Simulation summary

yttrium(III) selenate (R-3c) by r2SCAN meta-GGA (remark: has imaginary modes; without LO-TO splitting) → top zone-centre optical mode 1004 cm⁻¹
I-42d zinc germanium phosphide (100) with an I-42d CaGeN2(001) overlayer by r2SCAN+rVV10 with HSE06 band edges → ΔEv (CaGeN2 relative to ZnGeP2) -1.30 eV, ΔEc (CaGeN2 relative to ZnGeP2) 0.846 eV
ordered In0.25Ga0.75As0.5Sb0.5 (R3m), ε_biax = +3% in the (11-20) plane by PET-OMat-S (machine-learned potential) → softest optical mode frequency at q = 0 (negative if unstable) 23.35 cm⁻¹
Nb2RhCo3 (R-3m) by MACE-MPA-0 (machine-learned potential) → cell volume per atom 13.5 Å^3/atom
Sr2ScPaS6 (P21/c) by r2SCAN+rVV10 → heat of formation -2.21 eV atom⁻¹
film of Pnma platinum silicide (100) on Fd-3m germanium(111) by r2SCAN+rVV10 → shortest interatomic distance across the interface 2.36 angstrom, interfacial dipole energy -0.121 eV
Cu6GeNbS8 (P63mc), at T = 600 K by r2SCAN meta-GGA (remark: metallic, and in good metals electrons carry most of the heat; the lattice part leaves out scattering by electrons, so may be too high) → a-axis κph within one 100 nm crystallite 1.4 W/m-K, κL ∥ b (within one 100 nm grain) 1.4 W/m-K, κL ∥ c (within one 100 nm grain) 1.3 W/m-K
Nb12In3Al (Pmmm) by r2SCAN meta-GGA → imaginary part of the dielectric constant due to interband transitions at 3 eV 21, imaginary part of the dielectric constant due to interband transitions at 5 eV 9.5